First-principles data

formula; space group; method; absorption of a small sphere in water (400 to 700 nm) [μm²/μm³]; absorption of a small sphere in water (700 to 1350 nm) [μm²/μm³]
Y4GaCBi; Cmcm; r2SCAN; 16; 5.6